According to SevenNet-0 (machine-learned potential), OsP4 (space group C2221) (on the lattice of FeP4) has a lowest zone-centre optic mode frequency (negative when imaginary) of 28.78 1/cm.
At the r²SCAN level, orthorhombic Sc2Zn3Ge3 (space group Pmmm, No. 47) shows a small-sphere absorption in water over the 400–700 nm range of 12 μm²/μm³ and a small-sphere absorption in water over the 700–1350 nm range of 4.1 μm²/μm³.